Calculated properties

| crystal | symmetry | theory | result |
|---|---|---|---|
| trigonal CdZn₂Te₃ | P3m1 | SevenNet-0 (machine-learned potential) | cell volume (6 atoms) 190.1 Å³ |
| C20H10Cl2N2O2 | P-1 | r2SCAN+rVV10 | volume of the conventional unit cell (Z = 1) 361.4 Å³; volume per atom 10.04 Å³ |
| tetragonal WCo₈ | I4/mmm | GGA-PBEsol | volume of the unit cell 193.9 Å³; number of formula units Z 2 |
| trigonal cesium antimony bromide | P3̄m1 | vdW-DF3-opt2 | unit cell volume 509.9 Å³; number of atoms in the cell 14 |
| MoWO5 | Amm2 | CHGNet 0.3.0 (machine-learned potential) | volume of the unit cell (Z = 2) 199.0 Å³ |
| tetragonal Y₂Rh₅Zn₂In | P4/mbm | r²SCAN | unit cell volume 336.8 Å³; number of atoms in the cell 20 |
| LiFe6Ga4 | R-3m | MACE-MPA-0 (machine-learned potential) | conventional cell volume (hexagonal axes, Z = 3) 441.4 Å³ |
| monoclinic ZrSn₃Se₈ | P2/m | DFT-LDA | volume of the conventional unit cell 296.1 Å³; number of atoms in the cell 12; volume per atom 24.68 Å³ |
| tetragonal CsKH₂Br₄ | I422 | GGA-PBEsol | unit cell volume 494.4 Å³; number of formula units Z 2 |
| rhombohedral Sr₁₃La₆O₁₉ | R3̄ | r²SCAN | conventional cell volume (hexagonal axes) 1951 Å³; number of atoms in the cell 114 |
| tetragonal Al₄AsSb₃ | I4̄2m | revTPSS | unit cell volume 443.7 Å³; number of formula units Z 2; volume per atom 27.73 Å³ |
| rhombohedral hafnium diselenide | R3̄m | HSE06+D3 | volume of the unit cell (hexagonal axes, 9 atoms) 235.5 Å³; volume per atom 26.16 Å³ |
| tetragonal CoGaSn | I4mm | GGA-PBEsol | unit cell volume (6 atoms) 100.8 Å³; volume per atom 16.80 Å³ |
| trigonal LaAl₂SiSn | P3m1 | DFT-LDA | conventional cell volume (Z = 1) 116.8 Å³ |
| trigonal Al₂TiS₄ | P31m | r2SCAN+rVV10 | unit cell volume (21 atoms) 416.0 Å³ |
| monoclinic CdMgW₂O₈ | P2 | PET-OMat-S (machine-learned potential) | unit cell volume 148.6 Å³; number of formula units Z 1; volume per atom 12.38 Å³ |
| monoclinic KLu₂TaO₆ | C2/m | HSE | conventional cell volume 542.9 Å³; number of formula units Z 4; volume per atom 13.57 Å³ |
| orthorhombic Hf₃Ti₃Al₂ | Pmm2 | r²SCAN | unit cell volume 148.5 Å³; number of formula units Z 1; volume per atom 18.56 Å³ |
| monoclinic CsAlSe₂ | C2/c | GGA-PBEsol | unit-cell volume (16 atoms) 532.8 Å³ |
| Eu2SnF6 | P-3m1 | r2SCAN+rVV10 | cell volume V (Z = 1) 145.1 Å³ |
| Al4GaSb5 | I-4 | PBEsol+D3 | volume of the unit cell 581.6 Å³; number of formula units Z 2; volume per atom 29.08 Å³ |
| monoclinic CuZnNiO₃ | Cm | r2SCAN+U | unit-cell volume 501.6 Å³; number of formula units Z 8 |
| CaCo2P2 | I4/mmm | r²SCAN | cell volume 140.5 Å³; number of atoms in the cell 10 |
| trigonal RaCd₂P₂ | P3̄m1 | GGA-PBEsol | unit cell volume (Z = 1) 128.5 Å³ |